{"compound": "ZnO2", "space_group": "Pa-3", "method": "DFT-HSE06", "unit cell volume [Å³]": 117.4, "number of formula units Z": 4}
{"compound": "ScSb3Se4TeS", "space_group": "Pm", "method": "r2SCAN+D3(BJ)", "unit cell volume [Å³]": 269.9, "number of formula units Z": 1, "volume per atom [Å³]": 26.99}
{"compound": "ZrTiSe3Te", "space_group": "Cm", "method": "r2SCAN+rVV10", "unit cell volume [Å³]": 304.6, "number of formula units Z": 2, "volume per atom [Å³]": 25.39}
{"compound": "Pd4Zn2AgSn", "space_group": "P4/mmm", "method": "DFT-r2SCAN", "unit cell volume [Å³]": 123.9, "number of formula units Z": 1}
{"compound": "Ga24RhB7N32", "space_group": "P1", "method": "DFT-HSE06", "unit cell volume [Å³]": 669.4, "number of atoms in the cell": 64, "volume per atom [Å³]": 10.46}
{"compound": "Ag2VI3O11", "space_group": "Pbca", "method": "BLYP", "unit cell volume [Å³]": 2294, "number of atoms in the cell": 136, "volume per atom [Å³]": 16.87}
{"compound": "Co3S4", "space_group": "Fd-3m", "method": "DFT-r2SCAN", "unit cell volume (56 atoms) [Å³]": 842.8}
{"compound": "Ba2TiSnO6", "space_group": "Fm-3m", "method": "SevenNet-l3i5 (machine-learned potential)", "unit cell volume (40 atoms) [Å³]": 555.7, "volume per atom [Å³]": 13.89}
{"compound": "Cs2RbCo2F9", "space_group": "P6_3/mmc", "method": "PBE+U", "unit cell volume [Å³]": 517.7, "number of atoms in the cell": 28}
{"compound": "KFeBr4", "space_group": "Pnma", "method": "r2SCAN+rVV10", "unit cell volume (24 atoms) [Å³]": 805.9, "volume per atom [Å³]": 33.58}
{"compound": "epsilon-Cu3Sn", "space_group": "Pmmn", "method": "DFT-PBEsol", "unit cell volume [Å³]": 110.8, "number of formula units Z": 2}
{"compound": "Ti2Ni4ZnAl", "space_group": "P-3m1", "method": "optB88-vdW", "unit cell volume (8 atoms) [Å³]": 106.2}
{"compound": "MnPtGe", "space_group": "P4_2/mmc", "method": "DFT-r2SCAN", "unit cell volume (6 atoms) [Å³]": 106.9, "volume per atom [Å³]": 17.82}
{"compound": "Eu2Au2In", "space_group": "P4/mbm", "method": "PBE+U", "unit cell volume (Z = 2) [Å³]": 277.2}
{"compound": "SnHf3Ge4", "space_group": "P-43m", "method": "DFT-PBE", "unit cell volume (Z = 1) [Å³]": 235.2, "volume per atom [Å³]": 29.40}
{"compound": "MoNiAl2", "space_group": "Fm-3m", "method": "DFT-r2SCAN", "unit cell volume [Å³]": 215.5, "number of formula units Z": 4}
{"compound": "Fe10CoPd", "space_group": "C2/m", "method": "DFT-PBEsol", "unit cell volume [Å³]": 275.7, "number of formula units Z": 2}
{"compound": "anti-ReO3 Cu3N", "method": "DFT-PBE", "unit cell volume [Å³]": 56.12, "number of atoms in the cell": 4}
{"compound": "Al4NAs2Sb", "space_group": "I-4", "method": "DFT-HSE06", "unit cell volume [Å³]": 322.1, "number of formula units Z": 2, "volume per atom [Å³]": 20.13}
{"compound": "YBrCl4", "space_group": "P2_1", "method": "r2SCAN+rVV10", "unit cell volume [Å³]": 306.6, "number of atoms in the cell": 12}
{"compound": "Au3Cu5O4", "space_group": "C2", "method": "DFT-PBEsol", "unit cell volume [Å³]": 342.3, "number of atoms in the cell": 24, "volume per atom [Å³]": 14.26}
{"compound": "BaMnO2", "space_group": "C2/c", "method": "r2SCAN+U", "unit cell volume [Å³]": 825.6, "number of atoms in the cell": 48}
{"compound": "Fe4Co3Pd", "space_group": "I4/mmm", "method": "PET-OMat-S (machine-learned potential)", "unit cell volume (16 atoms) [Å³]": 194.5}
{"compound": "CsI", "space_group": "Fm-3m", "method": "SCAN", "unit cell volume [Å³]": 466.7, "number of atoms in the cell": 8, "volume per atom [Å³]": 58.34}
{"compound": "LaAgGa3", "space_group": "I-4m2", "method": "PBE+D3", "unit cell volume [Å³]": 204.2, "number of atoms in the cell": 10}
{"compound": "Ra3PdSe5", "space_group": "P21/m", "method": "r2SCAN+rVV10", "unit cell volume (Z = 2) [Å³]": 597.4, "volume per atom [Å³]": 33.19}
{"compound": "Al3InSi2S2", "space_group": "C2", "method": "DFT (LDA)", "unit cell volume [Å³]": 354.1, "number of formula units Z": 2, "volume per atom [Å³]": 22.13}
{"compound": "Rb2Ti2O5", "space_group": "C2/m", "method": "DFT-HSE06", "unit cell volume (18 atoms) [Å³]": 300.1}
{"compound": "K2GeCl4F2", "space_group": "C2/m", "method": "DFT-r2SCAN", "unit cell volume (Z = 2) [Å³]": 417.8, "volume per atom [Å³]": 23.21}
{"compound": "C6Cl6", "space_group": "P2_1/c", "method": "r2SCAN+D3(BJ)", "unit cell volume (Z = 2) [Å³]": 438.9, "volume per atom [Å³]": 18.29}
{"compound": "SnBiSbTe4", "space_group": "R3m", "method": "optB86b-vdW", "unit cell volume (hexagonal axes, 21 atoms) [Å³]": 697.9}
{"compound": "SnGe7Si4", "space_group": "P3m1", "method": "DFT (LDA)", "unit cell volume (Z = 1) [Å³]": 262.2, "volume per atom [Å³]": 21.85}